First-principles data

| Compound | Functional | Remark | Result | experiment |
|---|---|---|---|---|
| β-(In0.25Ga0.75)2O3/β-Al0.75In0.5Ga0.75O3 heterostructure, (001) orientation, at the in-plane lattice constant of β-In0.25Ga1.75O3 | a dielectric-dependent hybrid + spin-orbit coupling | this method failed a lab check: barrier for holes | valence band offset (first layer relative to the second layer) 0.0213 eV | - |
| CdS/GaAs0.5Sb0.5 on InP(110) | HSE06 + spin-orbit coupling | - | valence band offset (first layer relative to the second layer) -1.796 eV; theoretical band gap Eg of the first layer 2.087 eV; theoretical band gap Eg of the second layer 0.726 eV | - |
| LaInO3/BaSnO3 heterostructure, (001) orientation, at the in-plane lattice constant of PrScO3 | a dielectric-dependent hybrid + spin-orbit coupling | - | valence band offset (first layer relative to the second layer) 0.858 eV; theoretical band gap Eg of the first layer 4.90 eV; theoretical band gap Eg of the second layer 3.55 eV | - |
| SrHf0.5Ti0.5O3/LaScO3 heterostructure, (001) orientation, at the in-plane lattice constant of NdScO3 | a dielectric-dependent hybrid + spin-orbit coupling | - | valence band offset (first layer relative to the second layer) -0.093 eV; theoretical band gap Eg of the first layer 4.666 eV; theoretical band gap Eg of the second layer 6.184 eV | - |
| AlGaN (Al content 81.25%)/AlN heterostructure, (10−10) orientation, at the in-plane lattice constant of In0.0625Al0.9375N | HSE06 + spin-orbit coupling | this method failed a lab check: barrier for holes | valence band offset (first layer relative to the second layer) 0.173 eV | - |
| In0.125Al0.8125Ga0.0625N/GaN on GaN(0001) | HSE06 + spin-orbit coupling | this method failed a lab check: barrier for holes | valence band offset (first layer relative to the second layer) -0.428 eV | - |
| GaAs/ZnSe on Ge(110) | HSE06 + spin-orbit coupling | - | valence band offset (first layer relative to the second layer) 0.956 eV; theoretical band gap Eg of the first layer 1.31 eV; theoretical band gap Eg of the second layer 2.32 eV | the interface of GaAs with ZnSe: valence band offset 1 eV (GaAs's edge is the higher, approximate, Zn-rich growth conditions) |
| InP/AlPSb (Sb content 50%) heterostructure, (001) orientation, at the in-plane lattice constant of InP | HSE06 + spin-orbit coupling | - | valence band offset (first layer relative to the second layer) -0.341 eV; theoretical band gap Eg of the first layer 1.384 eV; theoretical band gap Eg of the second layer 1.387 eV | - |
| Sr0.5Pb0.5SnO3/CaZrO3 on Sr0.5Pb0.5SnO3(001) | a dielectric-dependent hybrid + spin-orbit coupling | - | valence band offset (first layer relative to the second layer) 0.876 eV; theoretical band gap Eg of the first layer 3.290 eV; theoretical band gap Eg of the second layer 6.081 eV | - |
| SrTiO3/Sr0.5Pb0.5Hf0.75Ti0.25O3 heterostructure, (001) orientation, at the in-plane lattice constant of KTaO3 | a dielectric-dependent hybrid + spin-orbit coupling | - | valence band offset (first layer relative to the second layer) -0.539 eV; theoretical band gap Eg of the first layer 3.371 eV; theoretical band gap Eg of the second layer 3.700 eV | - |
| β-(Al0.25Ga0.75)2O3/β-(Al0.75Ga0.25)2O3 heterostructure, (010) orientation, at the in-plane lattice constant of β-(Al0.75Ga0.25)2O3 | a dielectric-dependent hybrid + spin-orbit coupling | this method failed a lab check: barrier for holes | valence band offset (first layer relative to the second layer) 0.240 eV | - |
| MgS0.25Se0.6875Te0.0625/InP heterostructure, (110) orientation, at the in-plane lattice constant of InP | HSE06 + spin-orbit coupling | - | valence band offset (first layer relative to the second layer) -1.119 eV; theoretical band gap Eg of the first layer 3.228 eV; theoretical band gap Eg of the second layer 1.384 eV | - |
| Sr0.5Pb0.5TiO3/PbSnO3 on KTaO3(001) | a dielectric-dependent hybrid + spin-orbit coupling | - | valence band offset (first layer relative to the second layer) 0.467 eV; theoretical band gap Eg of the first layer 2.618 eV; theoretical band gap Eg of the second layer 3.183 eV | - |
| GaN/In0.0625Al0.4375Ga0.5N on GaN(0001) | HSE06 + spin-orbit coupling | this method failed a lab check: barrier for holes | valence band offset (first layer relative to the second layer) 0.287 eV | - |
| KTaO3/NaTa0.75Sb0.25O3 heterostructure, (001) orientation, at the in-plane lattice constant of SrTiO3 | a dielectric-dependent hybrid + spin-orbit coupling | - | valence band offset (first layer relative to the second layer) 0.256 eV; theoretical band gap Eg of the first layer 3.854 eV; theoretical band gap Eg of the second layer 4.730 eV | - |
| In0.3125Al0.6875P0.5625Sb0.4375/In0.5Al0.4375Ga0.0625As heterostructure, (001) orientation, at the in-plane lattice constant of InP | HSE06 + spin-orbit coupling | - | valence band offset (first layer relative to the second layer) 0.237 eV; theoretical band gap Eg of the first layer 1.467 eV; theoretical band gap Eg of the second layer 1.303 eV | - |
| GaN/In0.1875Al0.1875Ga0.625N heterostructure, (0001) orientation, at the in-plane lattice constant of GaN | HSE06 + spin-orbit coupling | this method failed a lab check: barrier for holes | valence band offset (first layer relative to the second layer) -0.049 eV | - |